Q: What does r²SCAN give for BaSc2S4 (Cmcm, No. 63) (at 600 kelvin)?
A: The lattice thermal conductivity is 1.6 W/(m K), the lattice thermal conductivity κl in the absence of isotopic disorder is 1.6 W/(m K), the polycrystalline lattice thermal conductivity (100 nm grain size) is 1.3 W/(m K), the lattice contribution to the thermal diffusivity is 0.88 mm²/s, the isochoric heat capacity Cv is 1.77 MJ/(m³ K) and the anharmonic linewidth/frequency (heat-capacity-weighted, %) is 4.6.

Q: What does r2SCAN+U give for Sr6YMn(BO3)6 (P-1, No. 2) (at 300 kelvin)?
A: The κL,a is 1.9 W/(m K), the phonon thermal conductivity along b is 1.9 W/(m K) and the lattice thermal conductivity along the c axis is 1.8 W/(m K).

Q: What does r2SCAN+rVV10 give for InRhF6 (C2/m) (at 300 K)?
A: The lattice thermal conductivity is 2.6 W/(m K), the lattice thermal conductivity κl in the absence of isotopic disorder is 2.6 W/(m K), the polycrystalline lattice thermal conductivity (100 nm grain size) is 2.4 W/(m K), the lattice contribution to the thermal diffusivity is 0.99 mm²/s, the isochoric heat capacity Cv is 2.63 MJ/(m³ K) and the anharmonic linewidth/frequency (heat-capacity-weighted, %) is 6.1.

Q: What does r²SCAN give for Ge2ON2 (Cmc21, No. 36) (at 600 kelvin)?
A: The lattice thermal conductivity is 19 W/(m K), the lattice thermal conductivity κl in the absence of isotopic disorder is 19 W/(m K), the polycrystalline lattice thermal conductivity (100 nm grain size) is 9.6 W/(m K), the lattice contribution to the thermal diffusivity is 7.1 mm²/s, the isochoric heat capacity Cv is 2.64 MJ/(m³ K) and the anharmonic linewidth/frequency (heat-capacity-weighted, %) is 1.4.

Task: estimate the r2SCAN+U result for YMnGaO5 (Pbam, No. 55) (at 300 kelvin).
Answer: lattice thermal conductivity 11 W/(m K), lattice thermal conductivity κl in the absence of isotopic disorder 11 W/(m K), polycrystalline lattice thermal conductivity (100 nm grain size) 6.4 W/(m K), lattice contribution to the thermal diffusivity 4.0 mm²/s, isochoric heat capacity Cv 2.79 MJ/(m³ K) and anharmonic linewidth/frequency (heat-capacity-weighted, %) 1.4

Task: estimate the r²SCAN result for Na2PtO3 (Fddd) (at 600 K).
Answer: κL,a 4.9 W/(m K), phonon thermal conductivity along b 5.4 W/(m K) and lattice thermal conductivity along the c axis 5.2 W/(m K)

Task: estimate the r2SCAN+rVV10 result for ZnIn2Se3S (P1) (at 300 K).
Answer: lattice thermal conductivity 5.3 W/(m K), lattice thermal conductivity κl in the absence of isotopic disorder 5.4 W/(m K), polycrystalline lattice thermal conductivity (100 nm grain size) 2.9 W/(m K), lattice contribution to the thermal diffusivity 3.6 mm²/s, isochoric heat capacity Cv 1.50 MJ/(m³ K) and anharmonic linewidth/frequency (heat-capacity-weighted, %) 1.2

Q: What does r2SCAN+rVV10 give for Ca3Sn2S7 (P63, No. 173) (at 600 kelvin)?
A: The κL,a is 1.0 W/(m K), the phonon thermal conductivity along b is 1.0 W/(m K) and the lattice thermal conductivity along the c axis is 2.4 W/(m K).

Q: What does r²SCAN give for Al2CTe (I-42d, No. 122) (at 300 kelvin)?
A: The κL,a is 20 W/(m K), the phonon thermal conductivity along b is 20 W/(m K) and the lattice thermal conductivity along the c axis is 23 W/(m K).

Q: What does r²SCAN give for Ca2VN3 (C2/c, No. 15) (at 600 kelvin)?
A: The lattice thermal conductivity is 2.1 W/(m K), the lattice thermal conductivity κl in the absence of isotopic disorder is 2.1 W/(m K), the polycrystalline lattice thermal conductivity (100 nm grain size) is 1.9 W/(m K), the lattice contribution to the thermal diffusivity is 0.76 mm²/s, the isochoric heat capacity Cv is 2.73 MJ/(m³ K) and the anharmonic linewidth/frequency (heat-capacity-weighted, %) is 4.9.

Task: estimate the r2SCAN+rVV10 result for WMo3Se2S6 (P-6m2) (at 300 K).
Answer: lattice thermal conductivity 68 W/(m K), lattice thermal conductivity κl in the absence of isotopic disorder 84 W/(m K), polycrystalline lattice thermal conductivity (100 nm grain size) 24 W/(m K), lattice contribution to the thermal diffusivity 36 mm²/s, isochoric heat capacity Cv 1.91 MJ/(m³ K) and anharmonic linewidth/frequency (heat-capacity-weighted, %) 0.21

Q: What does r2SCAN+U give for Ca3Mo2O7 (Cc) (at 300 K)?
A: The κL,a is 4.3 W/(m K), the phonon thermal conductivity along b is 5.0 W/(m K) and the lattice thermal conductivity along the c axis is 5.6 W/(m K).

Task: estimate the r²SCAN result for BiCdS2Cl (Pnma) (at 300 K).
Answer: lattice thermal conductivity 1.1 W/(m K), lattice thermal conductivity κl in the absence of isotopic disorder 1.1 W/(m K), polycrystalline lattice thermal conductivity (100 nm grain size) 0.92 W/(m K), lattice contribution to the thermal diffusivity 0.70 mm²/s, isochoric heat capacity Cv 1.62 MJ/(m³ K) and anharmonic linewidth/frequency (heat-capacity-weighted, %) 5.1

Task: estimate the r²SCAN result for TlPt2S3 (P-3m1, No. 164) (at 300 kelvin).
Answer: lattice thermal conductivity 2.2 W/(m K), lattice thermal conductivity κl in the absence of isotopic disorder 2.2 W/(m K), polycrystalline lattice thermal conductivity (100 nm grain size) 1.7 W/(m K), lattice contribution to the thermal diffusivity 1.3 mm²/s, isochoric heat capacity Cv 1.68 MJ/(m³ K) and anharmonic linewidth/frequency (heat-capacity-weighted, %) 1.6

Task: estimate the r²SCAN result for C40 TaSi2 (P6422) (at 600 K) (remark: metallic, and in good metals electrons carry most of the heat; by r2SCAN, their part is 25 W/(m K) at 300 K; the lattice part leaves out scattering by electrons, so may be too high).
Answer: lattice thermal conductivity 9.1 W/(m K), lattice thermal conductivity κl in the absence of isotopic disorder 9.1 W/(m K), polycrystalline lattice thermal conductivity (100 nm grain size) 5.2 W/(m K), lattice contribution to the thermal diffusivity 3.3 mm²/s, isochoric heat capacity Cv 2.77 MJ/(m³ K) and anharmonic linewidth/frequency (heat-capacity-weighted, %) 1.2

Task: estimate the r2SCAN+rVV10 result for sulphotsumoite (Bi3Te2S) (at 300 kelvin).
Answer: lattice thermal conductivity 1.0 W/(m K), lattice thermal conductivity κl in the absence of isotopic disorder 1.0 W/(m K), polycrystalline lattice thermal conductivity (100 nm grain size) 0.87 W/(m K), lattice contribution to the thermal diffusivity 0.82 mm²/s, isochoric heat capacity Cv 1.25 MJ/(m³ K) and anharmonic linewidth/frequency (heat-capacity-weighted, %) 3.5